Compound & Space group & Method & Result \\
\hline
MgPd5P4 & P2/m & r2SCAN+rVV10 & unit cell volume 156.7 Å³; number of atoms in the cell 10 \\
Ag2Au4In & No. 8 & HISS & unit cell volume (Z = 2) 251.7 Å³; volume per atom 17.98 Å³ \\
TiMo2Ga9 & No. 69 & r2SCAN+rVV10 & unit cell volume 713.8 Å³; number of formula units Z 4 \\
ordered NiTe0.5Se1.5 & No. 166 & r2SCAN+D3(BJ) & unit cell volume (hexagonal axes) 726.1 Å³; number of atoms in the cell 36 \\
TaSe2 & Pa-3 & PBEsol & unit cell volume (12 atoms) 254.0 Å³ \\
Zn2In2S5 & No. 160 & PBE0 & unit cell volume (hexagonal axes, Z = 3) 600.2 Å³ \\
36H-SiC & No. 156 & PET-MAD-S 1.6+D3(BJ) (machine-learned potential) & unit cell volume (72 atoms) 737.4 Å³ \\
NaAgTiF6 & No. 149 & AM05 & unit cell volume 137.3 Å³; number of formula units Z 1; volume per atom 15.26 Å³ \\
AgAlS2 & No. 43 & PET-OMAD-S (machine-learned potential) & unit cell volume (32 atoms) 662.0 Å³ \\
Sc4Co3In16 & No. 123 & r2SCAN & unit cell volume (23 atoms) 488.8 Å³ \\
Al3BN4 & No. 8 & r2SCAN & unit cell volume (16 atoms) 148.5 Å³ \\
Hf5Zr3C2N6 & Pm & PBEsol & unit cell volume 187.9 Å³; number of formula units Z 1 \\